| Crystal | Space group | Functional | Energy above the convex hull [meV/atom] | Crystal binding energy relative to isolated atoms [eV atom⁻¹] | Density of states at the Fermi energy [per eV per atom] | Unrenormalized Sommerfeld coefficient γ<sub>0</sub> [mJ/(mol K²)] | Density [g/cm3] |
|---|---|---|---|---|---|---|---|
| Zr2CSe MAX phase | P63/mmc | r2SCAN | 0.0 | 6.77 | 0.17 | 1.60 | 6.88 |